zirconium nickel arsenide (Zr₄Ni₃As₈) (P4̄m2, #115) by PBE → M_tot 0.00 μB per formula unit
cerium rhodium silicide (Ce₃Rh₄Si₄) (Immm, #71) by r²SCAN (remark: the magnetic order is undecided) → M_tot 2.4 μB per formula unit
calcium cobalt phosphide (Ca₂Co₆P₅) (I4/mmm, #139) by r²SCAN → M_tot 0.00 μB per formula unit
KSrBP₂O₈ (Cc, #9) by r²SCAN → M_tot 0.00 μB per formula unit
Pb2SiO5 (C2/c) by r2SCAN+rVV10 → M_tot 0.00 μB per formula unit
SrCo3O6 (C2/m) by r²SCAN (remark: the magnetic order is undecided) → M_tot 1.0 μB per formula unit
TiVSbO6 (Pca21) by r2SCAN+U (remark: the magnetic order is undecided) → M_tot 0.00 μB per formula unit
pyrite-type tin dioxide (Pa3̄, #205) by HSE06 → M_tot 0.00 μB per formula unit
intermetallic Ba₆PtAu (P3̄1c, #163) by r²SCAN → M_tot 0.50 μB per formula unit
scandium magnesium nitride (Sc₃Mg₁₀N₂) (R3̄m, #166) by r²SCAN → M_tot 0.00 μB per formula unit
nickel oxyhydroxide (C2/c, #15) by r2SCAN+U → M_tot 0.00 μB per formula unit
LuAsO4 (P2/c) by HSE06 → M_tot 0.00 μB per formula unit
intermetallic Fe₃PbSn₂ (P6/mmm, #191) by r²SCAN (remark: not the ground state) → M_tot 7.41 μB per formula unit
rubidium lithium hafnium telluride (Rb₂Li₂HfTe₄) (C222, #21) by r2SCAN+rVV10 → M_tot 0.00 μB per formula unit
cesium sodium chromium fluoride (Cs₂NaCrF₆) (Fm3̄m, #225) by LAK → M_tot 3.0 μB per formula unit
MnAg3Zn12 (P4/mmm) by r²SCAN → M_tot 0.00 μB per formula unit